Within DFT (r2SCAN), OsMo<sub>2</sub>B<sub>2</sub> [Pnnm] is found to have an interband ε2 (3 eV) of 18 and an interband ε2 (5 eV) of 15.

V<sub>2</sub>TaN [C2/m] was studied in DFT (r2SCAN), where its interband ε2 (0.5 eV) equals 47, its interband ε2 (0.75 eV) equals 46, its interband ε2 (1 eV) equals 43, its interband ε2 (1.25 eV) equals 36, its interband ε2 (1.5 eV) equals 32 and its interband ε2 (2 eV) equals 27.

Bi<sub>2</sub>Rh<sub>3</sub>La [P2<sub>1</sub>/m] was studied in DFT (r2SCAN), where its interband ε2 (0.5 eV) equals 61, its interband ε2 (0.75 eV) equals 40, its interband ε2 (1 eV) equals 27, its interband ε2 (1.25 eV) equals 24, its interband ε2 (1.5 eV) equals 21 and its interband ε2 (2 eV) equals 14.

IrTi<sub>3</sub>Se<sub>6</sub> [R-3] was studied in DFT (r2SCAN), where its interband ε2 (0.5 eV) equals 59, its interband ε2 (0.75 eV) equals 36, its interband ε2 (1 eV) equals 21, its interband ε2 (1.25 eV) equals 12, its interband ε2 (1.5 eV) equals 13 and its interband ε2 (2 eV) equals 9.8.